K3Y2NpTe6 (C2/m) / r2SCAN+rVV10 / depth of the opposite-spin VBM below the overall VBM 0.64 eV / energy separation between the spin-up and spin-down conduction band minima 0.15 eV
NaPbCrCl6 (P-31c) / r2SCAN+U+rVV10 / depth of the opposite-spin VBM below the overall VBM 0.31 eV / energy separation between the spin-up and spin-down conduction band minima 1.33 eV
CaCdUF8 (I-4m2) / r2SCAN+U / depth of the opposite-spin VBM below the overall VBM 3.07 eV / energy separation between the spin-up and spin-down conduction band minima 1.07 eV
RbBaCrCl6 (P-31c, no. 163) / r2SCAN+U+rVV10 / depth of the opposite-spin VBM below the overall VBM 0.06 eV / energy separation between the spin-up and spin-down conduction band minima 1.33 eV
NiP5O14 (P21/c, no. 14) / r2SCAN+U / depth of the opposite-spin VBM below the overall VBM 0.06 eV / energy separation between the spin-up and spin-down conduction band minima 5.60 eV
C12H14N2NiO8 (P-1, no. 2) / r2SCAN+rVV10 / depth of the opposite-spin VBM below the overall VBM 0.27 eV / energy separation between the spin-up and spin-down conduction band minima 0.02 eV
NiRhTeO6 (P42nm) / r2SCAN+U / depth of the opposite-spin VBM below the overall VBM 0.15 eV / energy separation between the spin-up and spin-down conduction band minima 0.83 eV
K3CeY2Se6 (C2/m, no. 12) / r2SCAN+rVV10 / depth of the opposite-spin VBM below the overall VBM 1.45 eV / energy separation between the spin-up and spin-down conduction band minima 0.06 eV
Rb4Zr6BCl18 (C2/m, no. 12) / r2SCAN+rVV10 / depth of the opposite-spin VBM below the overall VBM 0.10 eV / energy separation between the spin-up and spin-down conduction band minima 1.07 eV